Computed values

* CaZrGeO5 [P-1, #2], evaluated at temperature T = 300 K: r²SCAN phonon thermal conductivity along the a axis 2.6 W/m-K, b-direction phonon thermal conductivity kph 2.9 W/m-K, lattice thermal conductivity along [001] 2.7 W/m-K
* Ca2MgO3 [P-3m1, #164], evaluated at temperature T = 600 K: r²SCAN phonon thermal conductivity along the a axis 4.8 W/m-K, b-direction phonon thermal conductivity kph 4.8 W/m-K, lattice thermal conductivity along [001] 5.7 W/m-K